[r²SCAN+rVV10] AuMgLaSb₂ (P3m1, #156): unit-cell volume = 138.0 Å³, number of formula units Z = 1
[r²SCAN] Ga₂ZnSc₅ (R3̄m, #166): unit-cell volume (hexagonal axes, 24 atoms) = 478.1 Å³, volume per atom = 19.92 Å³